Calculated properties

Q: What does r2SCAN+U give for Bi2FeGaO6 in P1?
A: The d33,max is 55.1 pC/N, the maximum longitudinal piezoelectric stress coefficient is 3.69 C m⁻², the max. clamped-film piezoelectric constant e31,f is 3.74 C m⁻², the hydrostatic piezoelectric charge coefficient is 19.2 pC/N and the maximum shear piezoelectric coefficient is 118.32 pC/N.